First-principles data

monoclinic CaLa2ZrSe6 (space group C2/c) by r²SCAN+rVV10 → unit cell volume (Z = 4) 1114 Å³, volume per atom 27.85 Å³